Q: What does GFN1-xTB (tight binding) give for Si5Sn3 [Amm2]?
A: The volume of the conventional unit cell (16 atoms) is 396.7 Å³.